DFT results

Q: What does r²SCAN give for a La gate on HfO2 (remark: a learned potential made the glass)?
A: The work function Φ of the detached electrode is 2.749 eV.

Q: What does r²SCAN give for a Cd3Bi gate on ZrO2 (remark: a learned potential made the glass)?
A: The work function Φ of the detached electrode is 3.989 eV and the work per unit area to separate the interface without relaxation is 0.477 J/m2.

Q: What does r²SCAN give for a crystalline NbZrC2 gate on HfSiO4, with 4.5 interfacial O atoms per nm² (remark: a learned potential made the glass)?
A: The work function Φ of the detached electrode is 4.558 eV.

Q: What does r²SCAN give for crystalline Ir3Hf on amorphous Al2O3 with 4.5 O/nm² between them (remark: a learned potential made the glass)?
A: The work function Φ of the detached electrode is 4.642 eV and the work per unit area to separate the interface without relaxation is 2.873 J/m2.